Computed values

compound  symmetry  theory  result
TlAlNAs  R3m  hybrid DFT (HSE06)  cell volume (hexagonal axes) 451.4 Å³; number of formula units Z 6; volume per atom 18.81 Å³
TiSi2O6  C222  DFT (PBEsol)  unit cell volume 283.4 Å³; number of formula units Z 2; volume per atom 15.74 Å³
AgAu  Pmma, No. 51  hybrid DFT (HSE06)  conventional cell volume (4 atoms) 70.42 Å³
Pd2Pt2SiGe  Imma, No. 74  MACE-MPA-0 (machine-learned potential)  cell volume V (24 atoms) 378.1 Å³; volume per atom 15.75 Å³
InSn2  I4/mmm, No. 139  OFR2  volume of the unit cell (6 atoms) 157.1 Å³; volume per atom 26.18 Å³
Co3PtNi2  P2/m, No. 10  DFT (PBEsol)  unit cell volume 68.15 Å³; number of atoms in the cell 6
Sc2GeF8  Imm2, No. 44  r2SCAN+rVV10  conventional cell volume (44 atoms) 656.9 Å³; volume per atom 14.93 Å³
Zr3Pb  P63/mmc, No. 194  PET-OMat-S (machine-learned potential)  unit cell volume 183.8 Å³; number of formula units Z 2
PtCuTe4  P2/m  DFT (r2SCAN)  cell volume V 151.2 Å³; number of formula units Z 1
CeZr2C2N  P4/nmm, No. 129  DFT (PBEsol)  volume of the unit cell (12 atoms) 164.3 Å³
Cu2SSe  P3m1, No. 156  rev-vdW-DF2  conventional cell volume 220.9 Å³; number of atoms in the cell 12; volume per atom 18.41 Å³
trigonal Te  P3221  vdW-DF  volume of the unit cell 113.6 Å³; number of atoms in the cell 3